Simulation summary

Crystal; Symmetry; Case; Method; Remark; Result; measured
Mg30CoCrO32; P4/mmm; -; r2SCAN+U; -; "E above hull 25 meV/atom; calculated density 3.77 g/cm3"; -
orthorhombic LaOS(201)/cubic InP(100) heterojunction; -; -; r2SCAN+rVV10 with HSE06 band edges; -; "valence band discontinuity ΔE_v (positive if higher in LaOS) -0.348 eV; conduction band discontinuity ΔE_c (positive if higher in LaOS) 0.783 eV"; -
Rb2AgHg; P21/m; -; DFT-r2SCAN; -; "average QTAIM charge of Rb 0.67 e; average QTAIM charge of Ag -0.73 e; average QTAIM charge of Hg -0.61 e"; -
RuO2; P42/mnm, #136; -; HSEsol; -; E_f -1.15 eV atom⁻¹; formation enthalpy -305 kJ/mol
Rb3K(O2)3; C2/c, #15; -; DFT-r2SCAN; -; "per-atom electron population of the occupied Rb(4p) states 6.0; centroid of the occupied Rb 4p PDOS (E_F = 0) -11.23 eV; per-atom electron population of the occupied K(3p) states 6.0; centroid of the occupied K 3p PDOS (E_F = 0) -13.92 eV; per-atom electron population of the occupied O(2p) states 4.4; centroid of the occupied O 2p PDOS (E_F = 0) -4.11 eV"; -
amorphous 19.8Al2O3-37.1SiO2-28.7HfO2-14.4MgO (mol%); -; -; r2SCAN+rVV10; a learned potential made the glass; mass density (ρ) 4.62 g/cm3; -
a-SiO1.634N0.244; -; -; r2SCAN+rVV10; a learned potential made the glass; "isochoric specific heat capacity from harmonic phonons at 500 K 0.967 J/(g K); isochoric specific heat capacity from harmonic phonons at 600 K 1.03 J/(g K)"; -
Sc3RhGa3Si2; P-62m, #189; -; DFT-r2SCAN; -; "average QTAIM charge of Sc 1.52 e; average QTAIM charge of Rh -1.40 e; average QTAIM charge of Ga -0.08 e; average QTAIM charge of Si -1.47 e"; -
PdSe5; P2/m; -; DFT (LDA); -; density of states N(E) averaged over approximately E_F ± 0.4 eV 0.338 states/eV per atom; -
Cu11Al; P-62m, #189; -; DFT-PBEsol; -; mean atomic volume 11.5 A^3/atom; -
AsP; C2/m, #12; -; r2SCAN+rVV10; -; "area-normalized exfoliation energy 15.6 meV Å⁻²; energy per atom required to isolate a layer from the bulk 79 meV/atom; IE (monolayer) 5.82 eV; monolayer EA 4.05 eV"; -
K2NaBP2; C2/m, #12; -; r2SCAN and r2SCAN+rVV10; -; "high-frequency dielectric constant ε_∞ 4.13; lattice contribution to the static dielectric constant 4.03; index of refraction (n) 2.03; refractive index anisotropy (Δn) 0.296; electronic zero-frequency reflectivity R(0) 0.116; electronic polarizability α_e 19.4 Å³ per formula unit"; -
Fe14O15; P-1, #2; -; r2SCAN+U; -; "bulk modulus divided by modulus of rigidity 2.52; v_l 6.79 km/s; transverse speed of sound 3.46 km/s; Debye sound velocity v_D 3.88 km/s; θ_Debye 530 K; lower limit of lattice thermal conductivity 1.6 W/m-K"; -
Sr2MnN2; C2/m, #12; -; DFT-r2SCAN; -; "mean Sr Bader volume 19.0 Å3; mean Mn Bader volume 17.8 Å3; mean N Bader volume 17.6 Å3"; -
Cs2NaBiCl6; Fm-3m, #225; -; r2SCAN+rVV10; -; "mean Cs Bader volume 39.7 Å3; mean Na Bader volume 8.5 Å3; mean Bi Bader volume 19.4 Å3; mean Cl Bader volume 34.1 Å3"; -
CH8N10; P-1; -; r2SCAN+rVV10; -; "m_h* (10° from a) 6.4 m_0; hole mass 13° off [01−1] 12 m_0; hole mass 17° off [1−1−1] 18 m_0"; -
CaNiP2O7; P-1, #2; at 300 K; r2SCAN+U; -; "phonon thermal conductivity along the a axis 3.0 W/m-K; κ_lat (b axis) 4.1 W/m-K; lattice thermal conductivity along [001] 3.2 W/m-K"; -
BaRhAsO6; P312, #149; on the lattice of BaRhSbO6; optPBE-vdW; -; minimum optical phonon frequency ω_min at the Γ point (imaginary modes negative) 78.33 cm⁻¹; -
Sr4CaS5; I4/mmm, #139; valence-band holes; r2SCAN with spin–orbit coupling; -; "(PF/τ)_max (300 K) 8.2 ×10¹⁰ W/(m K² s); (PF/τ)_max (600 K) 25 ×10¹⁰ W/(m K² s); (PF/τ)_max (900 K) 47 ×10¹⁰ W/(m K² s)"; -
Ag2In2GeS6; Cc, #9; -; DFT-r2SCAN; -; conduction-band effective mass 0.26 m_0; -
VPd3Pt3; P63/m; -; DFT-r2SCAN; -; compression modulus 233 GPa; -
CaEu3Nb2O9; P-3m1, #164; -; r2SCAN shifted to the HSE06 gap; -; "RI at 589 nm (polarization ⊥ c) 2.69; n (E ∥ c, λ = 589 nm) 2.50"; -
C14H18N2O5Zn; C2/c, #15; -; r2SCAN+rVV10; -; "mean N Bader volume 8.8 Å3; mean H Bader volume 5.2 Å3; mean Zn Bader volume 10.1 Å3; mean C Bader volume 8.3 Å3; mean O Bader volume 15.3 Å3"; -
KAg2NbSe4; Ama2; -; r2SCAN+rVV10; -; "a-axis hole mass m_h,a 0.73 m_0; c-axis hole effective mass 2.5 m_0; b-axis hole mass m_h,b 2.6 m_0"; -
a-Mg0.49Si0.45Ti0.06O0.936N0.382; -; -; DFT-r2SCAN; a learned potential made the glass; formation energy per atom -2.366 eV atom⁻¹; -
Tl2Pb(SeO4)2; R-3m, #166; -; r2SCAN+rVV10; -; "per-atom electron population of the occupied Tl(6s) states 1.8; centre of gravity of the occupied Tl 6s states with respect to the top of the valence band -2.03 eV; per-atom electron population of the occupied Tl(6p) states 0.6; centre of gravity of the occupied Tl 6p states with respect to the top of the valence band -3.45 eV; per-atom electron population of the occupied Pb(6s) states 1.9; centre of gravity of the occupied Pb 6s states with respect to the top of the valence band -5.17 eV"; -
BaGd2O4; Fd-3m, #227; (111) face, terminated by a half-occupied layer of Gd, with Ba beneath, from the bulk band edges; DFT-HSE06; -; CBM depth below vacuum -1.87 eV; -
Ag2Au8In3; C2/m, #12; -; DFT-r2SCAN; -; mean atomic volume 19.1 A^3/atom; -
SrAl2O4; P63, #173; Mg atom occupying an Al lattice site (Mg_Al), site 6c at 0.02 0.34 0.7; r2SCAN with HSE06 band edges; -; "acceptor ionization energy (0/-1) 1.77 eV; E_c − ε(0/-1) 4.06 eV"; -
ScAl3N4; Cm, #8; at 300 K; DFT-r2SCAN; -; "phonon thermal conductivity (κ_ph) 85 W/m-K; isotopically pure κ_ph 85 W/m-K; lattice thermal conductivity at a crystallite size of 100 nm 38 W/m-K; lattice thermal diffusivity α_L 36 mm²/s; isochoric heat capacity Cv 2.36 MJ/(m³ K); heat-capacity-weighted anharmonic linewidth-to-frequency ratio in percent 0.31"; -
Cd3ZnSTe3; R3m, #160; +3% biaxial strain in the (11-20) plane; PET-OMat-S+D3(BJ) (machine-learned potential); without LO-TO splitting; top zone-centre optical mode 254 cm⁻¹; -
SrCuO2; Cmcm, #63; O vacancy diffusion, ion charge: -2, path: the easiest that leads in all three directions; r2SCAN on a learned potential's paths; -; migration energy for three-dimensional diffusion 3.46 eV; -